Crystal; Space group; System; Theory; Result
In2Al2AsP3; P-4m2, tetragonal; -; PET-OMAD-S (machine-learned potential); "wavenumber of the lowest-lying optical phonon at the Brillouin zone centre (negative if imaginary) 59.88 cm⁻¹; mean coefficient of linear thermal expansion at room temperature 3.741 ppm/K; Grüneisen constant γ at room temperature 0.502; Cp (300 K) 176.96 J/(mol K); entropy at 298.15 K 229.36 J/(mol K)"
C3H5KN2O5; Pnnm, orthorhombic; -; r2SCAN+rVV10; "constant-volume heat capacity at 50 K 48 J/(mol K); constant-volume heat capacity at 100 K 98 J/(mol K); constant-volume heat capacity at 200 K 155 J/(mol K); constant-volume heat capacity at 298 K 197 J/(mol K); constant-volume heat capacity at 600 K 277 J/(mol K); constant-volume heat capacity at 1000 K 326 J/(mol K)"
BaGa4Sb2O12; I4/m; -; r2SCAN meta-GGA; "constant-volume heat capacity at 50 K 48 J/(mol K); constant-volume heat capacity at 100 K 133 J/(mol K); constant-volume heat capacity at 200 K 272 J/(mol K); constant-volume heat capacity at 298 K 352 J/(mol K); constant-volume heat capacity at 600 K 435 J/(mol K); constant-volume heat capacity at 1000 K 460 J/(mol K)"
intermetallic Ta2W3Mo2; R-3m, rhombohedral; +1% biaxial strain in the (0001) plane; PBEsol+DMFT; Sommerfeld constant 7.476 mJ/(mol K²)
intermetallic Ba2Au4InGa3; P-4m2, tetragonal; -; r2SCAN meta-GGA; "E_above_hull 6 meV per atom; cohesive energy E_c 3.50 eV atom⁻¹; density of states at the Fermi level 0.56 per eV per atom; band-structure Sommerfeld coefficient γ_band 13.1 mJ/(mol K²); ρ 9.73 g/cm^3; spin-orbit-corrected formation energy per atom -0.640 eV atom⁻¹"
Zr5BBi3; P63/mcm; -; r2SCAN meta-GGA; "E_above_hull 0.0 meV per atom; cohesive energy E_c 5.20 eV atom⁻¹; density of states at the Fermi level 0.32 per eV per atom; band-structure Sommerfeld coefficient γ_band 6.84 mJ/(mol K²); ρ 9.48 g/cm^3; spin-orbit-corrected formation energy per atom -0.558 eV atom⁻¹"
Ni2RuRh3; Fddd; -; r2SCAN meta-GGA; "E_above_hull 66 meV per atom; cohesive energy E_c 5.26 eV atom⁻¹; density of states at the Fermi level 1.16 per eV per atom; band-structure Sommerfeld coefficient γ_band 16.44 mJ/(mol K²); ρ 11.44 g/cm^3"
triiron boride (Fe3B); I-42m, tetragonal; +3% biaxial strain in the (001) plane, other dimensions held; PBEsol+DMFT; Sommerfeld constant 58.32 mJ/(mol K²)